DFT results

We ran r2SCAN+U on the lithium thallium cerium fluoride LiTl2CeF6 (Fm-3m) (remark: the magnetic order is undecided) and found that its total magnetic moment per formula unit is 1.0 μB.
We ran DFT-r2SCAN on the potassium barium tantalum oxide K3BaTa4O12 (Im-3m) and found that its magnetic moment is 0.00 μB/formula unit.
We ran r2SCAN+U on the potassium lithium chromium fluoride KLi2CrF6 (P4mm) and found that its magnetic moment per formula unit is 0.00 μB.
We ran DFT-r2SCAN on Zn2Al (P-3m1) and found that its net magnetic moment is 0.00 μB/formula unit.
When the calcium zirconium phosphide CaZrP2 (R-3m) is calculated with DFT-r2SCAN, the M_tot is 0.00 μB per formula unit.
We ran DFT-PBE on the strontium ruthenium tin oxide Sr3Ru2SnO9 (Cmmm) (remark: another spin order may be lower) and found that its magnetic moment is 4.14 μB per formula unit.
When intermetallic Sc2NbNi9 (P6_3/mmc) is calculated with DFT-r2SCAN, the magnetic moment is 0.00 μB/formula unit.
We ran DFT-r2SCAN on MgCd4Te5 (I-4) and found that its magnetic moment is 0.00 μB/formula unit.
We ran DFT-PBE on Mg2Mn2AsP (Pnma) and found that its total spin moment per formula unit is 0.00 μB.
When the cadmium thorium nitride CdTh2N2 (I4/mmm) is calculated with DFT-r2SCAN, the magnetic moment is 0.00 μB/formula unit.
When K2Ga2Al3F13 (C2/m) is calculated with r2SCAN+rVV10, the total magnetic moment per formula unit is 0.00 μB.
We ran DFT-r2SCAN on Mn3Se2S4 (P3m1) (remark: the magnetic order is undecided) and found that its magnetic moment is 9.0 μB per formula unit.